{"compound": "orthorhombic P(010) grown on antifluorite Li₂O(111)", "method": "r²SCAN+rVV10 with HSE06 band edges", "valence band offset of P with respect to Li₂O [eV]": 1.08, "conduction band offset of P with respect to Li₂O [eV]": -5.20}
{"compound": "In₅N₂P₂As", "space_group": "No. 160", "system": "+2.4% (0001) biaxial strain", "method": "PET-MAD-S 1.6 (machine-learned potential)", "wavenumber of the lowest-lying optical phonon at the Brillouin zone centre (negative if imaginary) [cm-1]": 34.98}
{"compound": "BaP₄Te₂", "space_group": "No. 62", "system": "at a temperature of 600 K", "method": "r²SCAN+rVV10", "cutoff frequency for 50% of the phonon heat transport in 100 nm grains [cm-1]": 85, "cutoff frequency for 90% of the phonon heat transport in 100 nm grains [cm-1]": 188}
{"compound": "hexagonal WN(101̄0)/cubic TiN(100) interface", "method": "r²SCAN+rVV10", "interface separation energy [J/m2]": 1.39, "shortest interatomic distance across the interface [Å]": 2.08, "ΔΦ (WN relative to TiN) [eV]": 2.21}